Mn4Fe4Ni (I4/mmm) by r²SCAN => density of states within about 0.2 eV of the Fermi level 0.851 states/eV per atom, spin polarisation near the Fermi level 35.29 %, largest spin moment on one atom 2.214 μB
NbSiP (P4/nmm), [001], [110] shear strain component = +1.5% by HSE06 => density of states within about 0.2 eV of the Fermi level 0.166 states/eV per atom, energy relative to the unstrained cell 0.306 meV/atom, shear stress 0.471 GPa
CdMgSe2 (P4/mmm), on the lattice of CdMgS2 by r²SCAN => density of states within about 0.2 eV of the Fermi level 0.050 states/eV per atom
Zr2Hf3Ir (R-3m) by rev-vdW-DF2 => density of states within about 0.2 eV of the Fermi level 1.011 states/eV per atom